Computed values

With r2SCAN+rVV10, we obtain for Li2VO2 (space group P-3m1) a density ρ of 3.76 g/cm^3 and a cohesive energy E_c of 4.87 eV atom⁻¹.